DFT results

compound, symmetry, theory, result
Sc₄NiCu₂Ga, R3̄m, r2SCAN, asymmetry parameter of the electric field gradient at Ga 0.00; modulus of the gallium nuclear quadrupole coupling e²Qq/h 6.07 MHz; highest nuclear quadrupole resonance frequency of gallium 3.04 MHz
monoclinic Rb₂Cr₂O₇, P2₁/c, r2SCAN, E_f -2.03 eV atom⁻¹